Computed values

monoclinic Ge₆Si₅Zr in No. 5 was studied in PET-OMAD-S (machine-learned potential), where its conventional cell volume (Z = 2) equals 539.9 Å³ and its volume per atom equals 22.50 Å³.
perovskite F₃KZn in No. 221 was studied in r2SCAN, where its conventional cell volume equals 66.45 Å³ and its number of formula units Z equals 1.
hexagonal Mo₃S₈Ti in No. 187 was studied in rev-vdW-DF2, where its conventional cell volume (Z = 1) equals 217.9 Å³ and its volume per atom equals 18.16 Å³.
Within PBEsol, cubic Cr₄NbTi in No. 216 is found to have a conventional cell volume (Z = 4) of 317.6 Å³.
tetragonal CrHfN₃Zr in No. 107 was studied in PET-OMat-S (machine-learned potential), where its conventional cell volume (Z = 2) equals 133.4 Å³ and its volume per atom equals 11.12 Å³.
tetragonal CdMgS₄Zn₂ in No. 121 was studied in CAM-B3LYP, where its conventional cell volume equals 351.4 Å³ and its number of formula units Z equals 2.
Within PBEsol, rhombohedral BGa₄Sb₅ in No. 160 is found to have a conventional cell volume (hexagonal axes, Z = 3) of 789.5 Å³.
Within r2SCAN, Ti2AlN in P63/mmc is found to have a conventional cell volume (Z = 2) of 104.5 Å³ and a volume per atom of 13.06 Å³.
trigonal Hf₂SSe₃ in No. 164 was studied in r2SCAN+D3(BJ), where its conventional cell volume equals 293.2 Å³, its number of formula units Z equals 2 and its volume per atom equals 24.44 Å³.
monoclinic C₃InNSi₃ in No. 6 was studied in r2SCAN, where its conventional cell volume equals 90.80 Å³ and its number of atoms in the cell equals 8.
tetragonal FeO₆Ta₂ in No. 136 was studied in PET-OMat-S (machine-learned potential), where its conventional cell volume equals 216.0 Å³ and its number of atoms in the cell equals 18.
Within r2SCAN, Y3IrAl3SnGe in P-6 is found to have a conventional cell volume of 186.6 Å³, a number of formula units Z of 1 and a volume per atom of 20.73 Å³.